Simulation summary

## Sn2MnCaBr8 (space group P2/m)
r²SCAN+U+rVV10 results
electron effective mass m_e* at 5° from c: 0.71 m_0
effective electron mass at 5° to the a* axis: 1.2 m_0
electron m* (∥ b): 2.7 m_0

## C5H16ClN2O4PPd (space group P-1)
r²SCAN+rVV10 results
electron m* (∥ b): 2.0 m_0
electron effective mass along a direction 7° from [100]: 42 m_0

## GaTlLi2O4 (space group I-42m)
r2SCAN results
electron eff. mass (ab plane): 0.30 m_0
electron mass parallel to the c-axis: 0.33 m_0

## Ga2ZrF6 (space group C2/m)
r²SCAN+rVV10 results
electron m* (∥ a): 0.53 m_0
electron m* (∥ b): 0.77 m_0
electron mass parallel to the c-axis: 1.5 m_0

## K3NaPa2Te6 (space group C2/m)
r²SCAN+rVV10 results
effective electron mass at 6° to the a* axis: 14 m_0
electron effective mass m_e* at 6° from c: 18 m_0
electron m* (∥ b): 22 m_0

## Ni3Sr4O9 (space group P321)
r²SCAN+U results
electron eff. mass (ab plane): 7.6 m_0
electron mass parallel to the c-axis: 8.0 m_0

## AlMnCl6 (space group C2)
r²SCAN+U+rVV10 results
electron effective mass m* parallel to the reciprocal axis a*: 2.0 m_0
electron m* (∥ b): 3.6 m_0
electron mass parallel to the c-axis: 3.7 m_0

## InHgTeI (space group P3m1)
r²SCAN+rVV10 results
electron eff. mass (ab plane): 0.16 m_0
electron mass parallel to the c-axis: 0.15 m_0

## Sr6AsN2Cl3 (space group C2/m)
r²SCAN+rVV10 results
electron effective mass m_e* at 17° from c: 0.55 m_0
effective electron mass at 17° to the a* axis: 0.59 m_0
electron m* (∥ b): 0.66 m_0

## Am(NO3)(SO4)·3H2O (space group P21/m)
r²SCAN+rVV10 results
electron m* (∥ b): 45 m_0

## SrTe3S6 (space group Cmc2_1)
r²SCAN+rVV10 results
electron m* (∥ a): 0.36 m_0
electron mass parallel to the c-axis: 0.47 m_0
electron m* (∥ b): 1.8 m_0

## ZrCrCuS4 (space group Cm)
r2SCAN results
electron m* (∥ b): 0.29 m_0
electron effective mass along a direction 19° from [100]: 1.3 m_0
electron effective mass at 19° from the normal to the ab plane: 12 m_0